First-principles data

BiI3 (bismuth triiodide) (C2/m, no. 12) / r²SCAN+D4 / net moment: 0.00 μB/formula unit
PrCrSe3 (Pnma, no. 62) / r²SCAN+rVV10 (remark: 4f moments left out) / net magnetic moment: 0.00 μB per formula unit
Ca7RuO7 (P4/nmm, no. 129) / r²SCAN (remark: the magnetic order is undecided) / net magnetic moment: 0.90 μB per formula unit
Pd3TlInSe2 (R-3m, no. 166) / PBE / net moment: 0.00 μB/formula unit
RbK3S6 (Cm, no. 8) / r²SCAN+rVV10 / total magnetic moment: 0.00 μB/formula unit
HgS2 (C2/c) / r²SCAN / magnetic moment per formula unit: 0.00 μB
CoPt3 (C2/m, no. 12) / HSE06 / total spin moment: 3.43 μB/formula unit
Mo4Ga2N (P4/mmm, no. 123) / r²SCAN / magnetic moment: 0.00 μB/formula unit
Fe5Ti3O12 (P1, no. 1) / r²SCAN+U / net moment: 4.0 μB per formula unit
V2Mn3Ge (P63/mmc, no. 194) / r²SCAN / net magnetic moment: 3.64 μB/formula unit
GdP7 (P21/c, no. 14) / r²SCAN / total spin moment: 0.00 μB/formula unit
ZnGa2GeN4 (Pmn21, no. 31) / HSE06 / total magnetic moment: 0.00 μB per formula unit
K2IBr (Fm-3m) / r²SCAN+rVV10 / total spin moment: 0.00 μB per formula unit
Zr6TlAl (P4/mmm, no. 123) / r²SCAN / total spin moment: 0.00 μB per formula unit
Co3Pd (Pmmn) / HSEsol (remark: another spin order may be lower) / magnetic moment per formula unit: 6.26 μB
MnPt3O8 (R-3m, no. 166) / r²SCAN+rVV10 (remark: other calculations of this phase find no net moment) / magnetic moment per formula unit: 3.0 μB
BiScS3 (R-3, no. 148) / HSE06+D3 / total magnetic moment: 0.00 μB/formula unit
Li2BaPt2 (I4/mmm, no. 139) / r²SCAN / total magnetic moment: 0.00 μB/formula unit
Sr6PdTi5V12O48 (P-1, no. 2) / r²SCAN / magnetic moment: 0.00 μB per formula unit
MnFe2NiB2 (Fmm2, no. 42) / LDA / net moment per formula unit: 5.89 μB
In3GaSb4 (P-43m, no. 215) / HSE06+D3 / total spin moment: 0.00 μB per formula unit
NbRuCoAl (Pmmm, no. 47) / HSEsol (remark: another spin order may be lower) / total magnetic moment: 1.08 μB per formula unit
Ni2Cu3 (R-3m, no. 166) / PBEsol (remark: doubtful) / total spin moment per formula unit: 0.31 μB
CrFeCoPb (F-43m, no. 216) / HISS (remark: another spin order may be lower) / total magnetic moment: 9.37 μB/formula unit